formula, space group, system, functional, "magnetic-ion character at the poorer band edge in DMFT, set to 0 if gapless or if a wide band determines the gap [%]", electronic heat capacity coefficient by DMFT [mJ/(mol K²)]
B33 HfNi, Cmcm, -, r²SCAN+DMFT at 600 K with a fixed double counting, 0.00, 2.46
LaNiGe3, I4mm, -, PBEsol+DMFT at 600 K with a fixed double counting, 0.00, 3.0
ZnTi2N MAX phase, -, "double counting: fixed, bands: pbesol, kelvin: 600", PBEsol+DMFT at 600 K with a fixed double counting, 0.00, 5.64
AlV, Cmmm, -, r²SCAN+DMFT at 600 K with a fixed double counting, 0.00, 3.74
Zn4NiZr, Cmcm, "double counting: fixed, bands: pbesol, kelvin: 600", PBEsol+DMFT at 600 K with a fixed double counting, 0.00, 7.2
CoGdGe, P4/nmm, "double counting: fixed, bands: pbesol, kelvin: 600", PBEsol+DMFT at 600 K with a fixed double counting, 0.00, 14.4
Fe5V12B2, Cmmm, "double counting: fixed, bands: r2scan, kelvin: 600", r²SCAN+DMFT at 600 K with a fixed double counting, 0.00, 63
NiFe3Y6, P-6m2, "double counting: fixed, bands: pbesol, kelvin: 600", PBEsol+DMFT at 600 K with a fixed double counting, 0.00, 87
NbTiB2, Amm2, -, PBEsol+DMFT at 600 K with a fixed double counting, 0.00, 4.460
Zn2NiBa, Cmcm, -, r²SCAN+DMFT at 600 K with a fixed double counting, 0.00, 4.88
Be9Co2Ge, P-4m2, "double counting: fixed, bands: r2scan, kelvin: 600", r²SCAN+DMFT at 600 K with a fixed double counting, 0.00, 4
In4Ni4Sr3, I-43m, -, r²SCAN+DMFT at 600 K with a fixed double counting, 0.00, 15.5
Ta2Cr3B4, C2/m, "double counting: fixed, bands: r2scan, kelvin: 600", r²SCAN+DMFT at 600 K with a fixed double counting, 0.00, 16.74
Ti3SnN, Cmcm, -, PBEsol+DMFT at 600 K with a fixed double counting, 0.00, 9.85
Ti2NbAl5, I4/mmm, -, PBEsol+DMFT at 600 K with a fixed double counting, 0.00, 14.96
CuNiV2Si2, Pmn21, "double counting: fixed, bands: pbesol, kelvin: 600", PBEsol+DMFT at 600 K with a fixed double counting, 0.00, 12.6
Ni3Co2Th, Cmmm, -, PBEsol+DMFT at 600 K with a fixed double counting, 0.00, 42.6
Ir13Ni3, Amm2, -, PBEsol+DMFT at 600 K with a fixed double counting, 0.00, 46.7
OsMnZr, Imma, -, r²SCAN+DMFT at 600 K with a fixed double counting, 0.00, 24.3
CoFe3Y2Si4, P-4m2, "double counting: fixed, bands: r2scan, kelvin: 600", r²SCAN+DMFT at 600 K with a fixed double counting, 0.00, 36
Ti3Hf, P6/mmm, "double counting: fixed, bands: pbesol, kelvin: 600", PBEsol+DMFT at 600 K with a fixed double counting, 0.00, 9.6
CoNi, P-6m2, -, PBEsol+DMFT at 600 K with a fixed double counting, 0.00, 37.6
Al3NiHf2, R-3m, -, r²SCAN+DMFT at 600 K with a fixed double counting, 0.00, 9.24
AlMo3V4, P4/mmm, -, r²SCAN+DMFT at 600 K with a fixed double counting, 0.00, 12.16
Nb3TiC4, Cmmm, -, PBEsol+DMFT at 600 K with a fixed double counting, 0.00, 8
VTi3, Fm-3m, -, PBEsol+DMFT at 600 K with a fixed double counting, 0.00, 35.68
PdTe5, P2/m, -, PBEsol+DMFT at 600 K with a fixed double counting, 0.00, 6.12
Mn3VHf2, P63/mmc, "double counting: fixed, bands: pbesol, kelvin: 600", PBEsol+DMFT at 600 K with a fixed double counting, 0.00, 37.8
B2 TiOs, Pm-3m, -, r²SCAN+DMFT at 600 K with a fixed double counting, 0.00, 0.78
Al5Ni3Hf2, Cmc21, -, PBEsol+DMFT at 600 K with a fixed double counting, 0.00, 9.1
Al4Mn3Si2, C2, -, PBEsol+DMFT at 600 K with a fixed double counting, 0.00, 53.1
Ti7Te8, P3m1, "double counting: fixed, bands: r2scan, kelvin: 600", r²SCAN+DMFT at 600 K with a fixed double counting, 0.00, 34